Calculated properties

Within r²SCAN+D3(BJ), HfV3S3Se5 in #156 is found to have a volume of the conventional unit cell of 246.0 Å³ and a number of atoms in the cell of 12. Al2HfO5 in #63 was studied in r²SCAN, where its unit cell volume equals 353.3 Å³, its number of formula units Z equals 4 and its volume per atom equals 11.04 Å³. TiNi2Al3 in #164 was studied in PET-OMat-S (machine-learned potential), where its conventional cell volume equals 83.47 Å³ and its number of formula units Z equals 1. Within PET-OMat-S (machine-learned potential), wurtzite InN in #186 is found to have a unit-cell volume (Z = 2) of 64.35 Å³.